{"formula": "tetragonal Zn4Pd3Ti", "sg": "P4/mmm", "xc": "DFT (r2SCAN)", "unit-cell volume (Z = 1) [Å³]": 114.7}
{"formula": "orthorhombic NiPt2TiZr2Ge3", "sg": "Imm2", "xc": "MACE-MPA-0 (machine-learned potential)", "volume of the unit cell [Å³]": 331.4, "number of formula units Z": 2, "volume per atom [Å³]": 18.41}
{"formula": "In2GaN3", "sg": "Cmc21", "xc": "PET-OMat-S (machine-learned potential)", "volume of the unit cell [Å³]": 347.7, "number of formula units Z": 4, "volume per atom [Å³]": 14.49}
{"formula": "tetragonal PbGaCo3Mn3", "sg": "P4mm", "xc": "DFT (PBEsol)", "unit cell volume [Å³]": 103.6, "number of formula units Z": 1}